Calculated properties

cubic Cu2MnIn (Fm-3m, No. 225)
functional: r2SCAN
net magnetization: 1.01 μB per atom
experiment: saturation moment per atom 1 μB

hexagonal GaN, Si_N defect
functional: r²SCAN with HSE06 band edges
full width at half maximum of the emission band at 300 K for hole capture at charge -1: 0.43 eV

rhombohedral ZnHfO3 (R-3c, No. 167)
functional: r2SCAN
density: 8.21 g/cc
E_compound − E_competing phases: 79 meV atom⁻¹
E_coh: 6.13 eV atom⁻¹

tetragonal Ag2HgGeS4 (I-42m, No. 121), V_Ag defect
functional: r²SCAN with HSE06 band edges
remark: further charges may be stable
(1-/1+) charge transition level above the VBM: 0.10 eV
(1-/1+) charge transition level below the CBM: 1.12 eV

cubic Nb3Cu2N (P4_132, No. 213)
functional: r2SCAN
absolute value of eQV_zz/h at the copper nucleus: 6.35 MHz
highest nuclear quadrupole resonance frequency of copper: 3.17 MHz
main component Vzz of the EFG tensor at N: -0.47 ×10²¹ V/m²
EFG asymmetry parameter η at the N site: 0.00
absolute value of eQV_zz/h at the nitrogen nucleus: 0.233 MHz
highest nuclear quadrupole resonance frequency of nitrogen: 0.175 MHz

cubic Ir2P (Fm-3m, No. 225)
functional: r2SCAN
ħω_p: 7.97 eV
RMS Fermi velocity: 11.7 ×10⁵ m/s
ρ0 × λ: 9.15 ×10⁻¹⁶ Ω m²

monoclinic Sc(NO3)3 (P2_1/c, No. 14)
functional: r²SCAN+rVV10
stiffness matrix element C11: 46.6 GPa
stiffness matrix element C12: 20.9 GPa
stiffness matrix element C13: 16.8 GPa
stiffness matrix element C22: 108 GPa
stiffness matrix element C23: 17.2 GPa
stiffness matrix element C33: 38.9 GPa

monoclinic Li4AgAu3S4 (C2/m, No. 12)
functional: EV93
relative permittivity εr (electronic contribution, averaged over directions): 5.617
directionally averaged long-wavelength refractive index: 2.370